With r²SCAN, we obtain for ScTi₃Zn₄ (P4/mmm, tetragonal) an elastic shear modulus of 53.2 GPa, a Young's modulus E of 136 GPa, a Poisson's ratio of 0.28, a density of 5.77 g/cm^3, a K of 104 GPa and a universal anisotropic index of 3.4. With HSE, we obtain for potassium diffusing interstitially in rock-salt magnesium oxide (q=+1) (remark: The lowest form's or the saddle's largest moves, in the smaller cell and then in HSE06, add up to over 0.8 Å, so HSE06's value is less sure; this method missed its lab check) a migration energy for three-dimensional diffusion of 1.26 eV. Calculations on Ac₂H₂SeS (P3̄m1, trigonal) with r²SCAN yield an Ac 6d electron count per atom (filled states) of 1.8, an Ac 5f electron count per atom (filled states) of 0.4, a centroid of the occupied Ac 5f PDOS (E_VBM = 0) of -1.42 eV, a H 1s electron count per atom (filled states) of 1.1, a centroid of the occupied H 1s PDOS (E_VBM = 0) of -1.30 eV and a Se 4p electron count per atom (filled states) of 4.5. With r²SCAN and r²SCAN+rVV10, we obtain for ordered Hg₀.₁₂₅Cd₀.₈₇₅Te (F4̄3m, cubic) a total (electronic + ionic) dielectric constant of 11.7. With r²SCAN, we obtain for Fe₆Si₂B (P6̄2m, hexagonal) a density of 6.94 g/cm^3, a formation energy with respect to competing phases of -21 meV per atom, a crystal binding energy relative to isolated atoms of 5.10 eV atom⁻¹ and a density of states at the Fermi energy of 0.36 per eV per atom. Calculations on Rb₃Mn₂PaO₈ (C2, monoclinic) with r²SCAN+U yield a Rb 4p electron count per atom (filled states) of 6.0, a centroid of the occupied Rb 4p PDOS (E_VBM = 0) of -10.37 eV, a Mn 3d electron count per atom (filled states) of 4.9, a centroid of the occupied Mn 3d PDOS (E_VBM = 0) of -4.23 eV, a Pa 6d electron count per atom (filled states) of 1.7 and a centroid of the occupied Pa 6d PDOS (E_VBM = 0) of -4.30 eV. With r²SCAN, we obtain for LiAm₂O₃ (Immm, orthorhombic) a mean Bader effective charge QB of Li of 0.87 e, a mean Bader effective charge QB of Am of 1.71 e and a mean Bader effective charge QB of O of -1.43 e. With r²SCAN, we obtain for a hydrogen-on-oxygen substitution in amorphous Al₄₂.₈₆O₄₂.₈₆N₁₄.₂₉ (arithmetic mean over sites) (remark: the same calculation in HSE06 failed its lab check in oxides; a learned potential made the glass) an ε(0/+1) − Ev of 3.26 eV, an ε(-1/0) − Ev of 2.68 eV and an ε(-1/+1) − Ev of 2.97 eV. Calculations on C12H14Cl2N2OS (P-1) with r²SCAN+rVV10 yield a B/G ratio of 2.21, a longitudinal speed of sound of 3.47 km/s, a vt of 1.84 km/s, an average elastic wave velocity vm of 2.06 km/s, a Debye temperature θD of 279 K and a κ_min of 0.83 W m⁻¹ K⁻¹. Calculations on V₅Al₂C₃ (R3̄m, rhombohedral) with r²SCAN yield a V 3d partial density of states at the Fermi level per eV per V atom of 0.92, an Al 3p partial density of states at the Fermi level per eV per Al atom of 0.069 and a C 2p partial density of states at the Fermi level per eV per C atom of 0.054. Calculations on KLi2Bi (Pmmn) with HSE yield a calculated Eg of 0.83 eV. With GGA-PBEsol, we obtain for a Ni₃Au₂CuSn₆(101̄0) slab (P3̄m1, trigonal) (t_film = 10.6 Å) a density of states within about 0.2 eV of the Fermi energy of 0.534 states/eV per atom.